Computed values

HgBr2 [P-3m1] | r²SCAN+rVV10 | electron mass within layers: 0.27 m_e | electron density of states mass: 0.26 m_e | effective density of conduction states at 300 K: 3.4e+18 per cm³ | distance to the next conduction band: 3.53 eV | hole mass: 1.1 m_e | hole density of states mass: 4.4 m_e
CuAsO4 [C2/m] | r²SCAN+rVV10 | electron mass within layers: 3.9 m_e | electron density of states mass: 12 m_e | effective density of conduction states at 300 K: 1e+21 per cm³ | distance to the next conduction band: 4.46 eV | hole mass: 3.5 m_e | hole mass within layers: 2.7 m_e
Sb2OSeS [C2/m] | r²SCAN+rVV10 | electron mass within layers: 1.6 m_e | electron density of states mass: 0.73 m_e | effective density of conduction states at 300 K: 1.6e+19 per cm³ | distance to the next conduction band: 0.39 eV | hole mass: 1.1 m_e | hole mass within layers: 1.8 m_e
InOAt [Pmmn] | r²SCAN+rVV10 | electron mass within layers: 0.14 m_e | electron density of states mass: 0.14 m_e | effective density of conduction states at 300 K: 1.4e+18 per cm³ | distance to the next conduction band: 2.29 eV | hole mass: 0.72 m_e | hole mass within layers: 0.48 m_e
AuAsSe [P21/c] | r²SCAN+rVV10 | electron mass within layers: 0.15 m_e | electron density of states mass: 0.35 m_e | effective density of conduction states at 300 K: 5.3e+18 per cm³ | distance to the next conduction band: 0.50 eV | hole mass: 0.54 m_e | hole mass within layers: 0.49 m_e
PbGa2I2Br2 [C2/m] | r²SCAN+rVV10 | electron mass within layers: 0.41 m_e | electron density of states mass: 0.61 m_e | effective density of conduction states at 300 K: 1.2e+19 per cm³ | distance to the next conduction band: 0.60 eV | hole mass: 0.88 m_e | hole mass within layers: 0.94 m_e
ScPoBr [Pmmn] | r²SCAN+rVV10 | electron mass within layers: 0.78 m_e | electron density of states mass: 1.9 m_e | effective density of conduction states at 300 K: 6.5e+19 per cm³ | distance to the next conduction band: 0.00 eV | hole mass: 0.32 m_e | hole mass within layers: 0.22 m_e
Ge1 Li1 S3 Sc1 [P21/m, No. 11] | r²SCAN+rVV10 | electron mass within layers: 0.68 m_e | electron density of states mass: 2.2 m_e | effective density of conduction states at 300 K: 8.2e+19 per cm³ | distance to the next conduction band: 0.35 eV | hole mass: 1.5 m_e | hole mass within layers: 2.0 m_e
titanium vanadium chloride (TiV2Cl6) [C2/m, No. 12] | r²SCAN+U+rVV10 | electron mass within layers: 23 m_e | electron density of states mass: 14 m_e | effective density of conduction states at 300 K: 1.3e+21 per cm³ | distance to the next conduction band of its spin: 0.39 eV | hole mass: 19 m_e | hole mass within layers: 13 m_e
Cu1 F2 O1 [C2/m, No. 12] | r²SCAN+rVV10 | electron mass within layers: 5.4 m_e | electron density of states mass: 23 m_e | effective density of conduction states at 300 K: 2.7e+21 per cm³ | distance to the next conduction band of its spin: 0.00 eV | hole mass: 9.6 m_e | hole mass within layers: 6.4 m_e
indium neptunium iodide (InNpI6) [C2, No. 5] | r²SCAN+rVV10 | electron mass within layers: 1.6 m_e | electron density of states mass: 2.5 m_e | effective density of conduction states at 300 K: 1e+20 per cm³ | distance to the next conduction band of its spin: 0.02 eV | hole mass: 17 m_e | hole mass within layers: 21 m_e